First-principles data

crystal & space group & theory & result \\
\hline
hafnium(III) nitride & P6$_{3}$mc, hexagonal & DFT-LDA & unit cell volume (Z = 2) 56.45 Å³; volume per atom 14.11 Å³ \\
AlBiHg$_{2}$O$_{6}$ & R3, rhombohedral & DFT (PBEsol) & unit cell volume (hexagonal axes, Z = 3) 388.0 Å³ \\
Cl$_{12}$Mn$_{3}$Rb$_{4}$Sn & Im$\bar{3}$m, cubic & r²SCAN+U+rVV10 & unit cell volume (Z = 2) 1095 Å³ \\
AgScZr2Te6 & P-31m & r2SCAN meta-GGA & unit cell volume 302.9 Å³; number of formula units Z 1; volume per atom 30.29 Å³ \\
CsKSi$_{2}$ & P23, cubic & r2SCAN meta-GGA & unit cell volume 2294 Å³; number of formula units Z 16; volume per atom 35.84 Å³ \\
AgBS$_{2}$ & I$\bar{4}$2d, tetragonal & r2SCAN meta-GGA & unit cell volume 258.1 Å³; number of atoms in the cell 16 \\
Mg$_{3}$Zr$_{2}$ & R$\bar{3}$m, rhombohedral & OFR2 & unit cell volume (hexagonal axes) 340.1 Å³; number of formula units Z 3 \\
KNaO$_{5}$Si$_{2}$ & P2$_{1}$, monoclinic & r2SCAN meta-GGA & unit cell volume 268.2 Å³; number of atoms in the cell 18; volume per atom 14.90 Å³ \\